{"compound": "La2Pd3InGe4", "space_group": "P-4m2, #115", "method": "DFT-r2SCAN", "product of resistivity and electron mean free path along the least favourable axis [×10⁻¹⁶ Ω m²]": 43.9}
{"compound": "Sr2Ir4InSb3", "space_group": "P-4m2", "method": "DFT-r2SCAN", "product of resistivity and electron mean free path along the least favourable axis [×10⁻¹⁶ Ω m²]": 60.7}
{"compound": "Mn2Ni2GeSi", "space_group": "Pmc21, #26", "method": "DFT-r2SCAN", "product of resistivity and electron mean free path along the least favourable axis [×10⁻¹⁶ Ω m²]": 26.7, "degree of spin polarization of the current [%]": 75}
{"compound": "Y2Cu3AgAl4", "space_group": "P-4m2, #115", "method": "DFT-r2SCAN", "product of resistivity and electron mean free path along the least favourable axis [×10⁻¹⁶ Ω m²]": 15.0}
{"compound": "BaRh2SnP", "space_group": "I4mm", "method": "DFT-r2SCAN", "product of resistivity and electron mean free path along the least favourable axis [×10⁻¹⁶ Ω m²]": 34.8}
{"compound": "CaPt2Bi2", "space_group": "P21/m", "method": "r2SCAN+rVV10", "product of resistivity and electron mean free path along the least favourable axis [×10⁻¹⁶ Ω m²]": 46.8}
{"compound": "Nb3SnH2", "space_group": "Ama2, #40", "method": "DFT-r2SCAN", "product of resistivity and electron mean free path along the least favourable axis [×10⁻¹⁶ Ω m²]": 15.6}
{"compound": "RhSe", "space_group": "R3m, #160", "method": "DFT-r2SCAN", "product of resistivity and electron mean free path along the least favourable axis [×10⁻¹⁶ Ω m²]": 30.6}
{"compound": "CaPt2Zn3", "space_group": "Cmcm", "method": "DFT-r2SCAN", "product of resistivity and electron mean free path along the least favourable axis [×10⁻¹⁶ Ω m²]": 38.0}
{"compound": "BaRhSn2Ge", "space_group": "I4mm", "method": "DFT-r2SCAN", "product of resistivity and electron mean free path along the least favourable axis [×10⁻¹⁶ Ω m²]": 25.3}
{"compound": "La4Ni2C5", "space_group": "Pmm2", "method": "DFT-r2SCAN", "product of resistivity and electron mean free path along the least favourable axis [×10⁻¹⁶ Ω m²]": 47.2}
{"compound": "La6Pt3Ge", "space_group": "P21/m", "method": "DFT-r2SCAN", "product of resistivity and electron mean free path along the least favourable axis [×10⁻¹⁶ Ω m²]": 53.9}
{"compound": "WMo2Al8", "space_group": "C2/m, #12", "method": "DFT-r2SCAN", "product of resistivity and electron mean free path along the least favourable axis [×10⁻¹⁶ Ω m²]": 410}
{"compound": "Sr3Au2Sb2", "space_group": "C2/m, #12", "method": "r2SCAN+rVV10", "product of resistivity and electron mean free path along the least favourable axis [×10⁻¹⁶ Ω m²]": 79.6}
{"compound": "RhSe4", "space_group": "P21/c", "method": "r2SCAN+rVV10", "product of resistivity and electron mean free path along the least favourable axis [×10⁻¹⁶ Ω m²]": 126}
{"compound": "As16Te3", "space_group": "R-3m, #166", "method": "r2SCAN+rVV10", "product of resistivity and electron mean free path along the least favourable axis [×10⁻¹⁶ Ω m²]": 209}
{"compound": "PdPt3Sb2", "space_group": "C2/m, #12", "method": "DFT-r2SCAN", "product of resistivity and electron mean free path along the least favourable axis [×10⁻¹⁶ Ω m²]": 35.7}
{"compound": "Ti2MoFe", "space_group": "P4/mmm, #123", "method": "DFT-r2SCAN", "product of resistivity and electron mean free path along the least favourable axis [×10⁻¹⁶ Ω m²]": 28.7}
{"compound": "MgTi4GaN2", "space_group": "P-6m2, #187", "method": "DFT-r2SCAN", "product of resistivity and electron mean free path along the least favourable axis [×10⁻¹⁶ Ω m²]": 37.0}
{"compound": "Sc2RhAu6", "space_group": "C2/m, #12", "method": "DFT-r2SCAN", "product of resistivity and electron mean free path along the least favourable axis [×10⁻¹⁶ Ω m²]": 20.6}
{"compound": "Pd7Al3", "space_group": "C2/m, #12", "method": "DFT-r2SCAN", "product of resistivity and electron mean free path along the least favourable axis [×10⁻¹⁶ Ω m²]": 24.4}
{"compound": "TiTa2Ir", "space_group": "P42/mmc, #131", "method": "DFT-r2SCAN", "product of resistivity and electron mean free path along the least favourable axis [×10⁻¹⁶ Ω m²]": 16.1}
{"compound": "Rb2CrSnBr6", "space_group": "I4/mmm, #139", "method": "r2SCAN+U+rVV10", "product of resistivity and electron mean free path along the least favourable axis [×10⁻¹⁶ Ω m²]": 130}
{"compound": "Y5Pd2Pt", "space_group": "I4/mcm, #140", "method": "DFT-r2SCAN", "product of resistivity and electron mean free path along the least favourable axis [×10⁻¹⁶ Ω m²]": 38.8, "degree of spin polarization of the current [%]": -3}